Computed values

Y4Ni3Al in Pmm2, (010) facet, outermost layer Y2Ni2, subsurface Y2NiAl by DFT-r2SCAN => work function 3.17 eV